Ta6LiC6F2 [P-4m2, #115] by PBEsol -> net magnetic moment 0.00 μB/formula unit